Simulation summary

La5Sn3O (space group P63/mcm)
functional: DFT (r2SCAN)
shortest La–O distance: 2.70 angstrom
shortest La–Sn distance: 3.27 angstrom

BaAg2Ge2 (space group I4/mmm, tetragonal)
functional: DFT (r2SCAN)
r.m.s. band velocity at the Fermi level: 0.82 ×10⁶ m/s
ħω_ln: 11 meV
Allen–Dynes root-mean-square phonon frequency ω2: 14 meV
electron-phonon coupling constant λ times mean square phonon energy: 76 meV²
energy below which phonons contribute 50% of the EPC constant λ: 12 meV
maximum phonon energy: 25 meV

TcF6 (space group R-3)
functional: rVV10
remark: doubtful: a missing or small moment may come from starting with too little spin, or none
DOS within ~0.2 eV of EF: 1.747 states/eV per atom

Mg3MnTe4 (space group P-4m2, tetragonal)
functional: Boltzmann equation in r2SCAN
remark: without scattering by spins
κL,max/κL,min at 300 K (r2SCAN, BTE): 1.03
lattice thermal conductivity along the least conductive direction at 300 K (BTE, r2SCAN): 11.86 W/(m K)
isotropic average of the lattice thermal conductivity tensor at 300 K (Boltzmann transport, r2SCAN meta-GGA): 12.09 W/(m K)
average lattice thermal conductivity at 300 K for a grain size of 50 nm (r2SCAN): 3.7 W/(m K)

Bi3InSe6 (space group R3m, rhombohedral)
functional: r2SCAN with spin–orbit coupling
remark: The undoped crystal's own electrons and holes change the coefficient by 10 μV/K or more up to 10¹⁸ per cm³ at 300 K, up to 10¹⁹ at 600 K and up to 10²⁰ at 900 K, and the second set's often at heavier doping and lower temperature too. Those values, of which some even have their sign reversed, hang on the gap, and on giving electrons and holes the same relaxation time. r2SCAN usually makes a gap too narrow. HSE06 gives these bands a gap of 0.29 eV
thermoelectric power of the undoped crystal at 300 K: -127 uV/K
thermoelectric power of the undoped crystal at 600 K: -118 uV/K
thermoelectric power of the undoped crystal at 900 K: -108 uV/K

Y3CuSiSe7 (space group P63)
functional: DFT (r2SCAN)
calculated direct band gap: 2.11 eV

Mn3In4Cl10 (space group I4/mmm, tetragonal)
functional: hybrid DFT (HSE06)
maximum absolute site-projected moment within Mn spheres: 4.43 μ_B

AgGa3Al4 (space group Imm2, orthorhombic)
functional: DFT (r2SCAN)
ρλ figure of merit along the worst transport axis: 9.33 ×10⁻¹⁶ Ω m²